{"compound": "zircon-type scandium orthophosphate", "space_group": "I41/amd, #141", "method": "r2SCAN", "specific heat at constant volume at 298 K [kJ/(kg K)]": 0.687}
{"compound": "Ba2MnHfSe5", "space_group": "Cmc21, #36", "method": "r²SCAN+rVV10", "specific heat at constant volume at 298 K [kJ/(kg K)]": 0.240}
{"compound": "9R-cesium nickel trifluoride", "method": "r²SCAN+U", "specific heat at constant volume at 298 K [kJ/(kg K)]": 0.448}
{"compound": "Ba2Se3", "space_group": "C2/m, #12", "method": "r²SCAN+rVV10", "specific heat at constant volume at 298 K [kJ/(kg K)]": 0.238}
{"compound": "lanthanum yttrium sulfide (LaYS3)", "space_group": "P21/m, #11", "method": "r2SCAN", "specific heat at constant volume at 298 K [kJ/(kg K)]": 0.357}
{"compound": "Li3Gd(BO3)2", "space_group": "P21/c, #14", "method": "r2SCAN", "specific heat at constant volume at 298 K [kJ/(kg K)]": 0.651}
{"compound": "K2Cu2GeS4", "space_group": "P2/c", "method": "r2SCAN", "specific heat at constant volume at 298 K [kJ/(kg K)]": 0.514}
{"compound": "BaSi(PO4)2", "space_group": "C2/m, #12", "method": "r2SCAN", "specific heat at constant volume at 298 K [kJ/(kg K)]": 0.521}